Simulation summary

GaNaBr₄ (#62)
functional: r²SCAN+rVV10
50 K vibrational entropy: 63.6 J/(mol K)
100 K vibrational entropy: 130.2 J/(mol K)
200 K vibrational entropy: 218.4 J/(mol K)
298 K vibrational entropy: 274.8 J/(mol K)
600 K vibrational entropy: 377.4 J/(mol K)
1000 K vibrational entropy: 453.6 J/(mol K)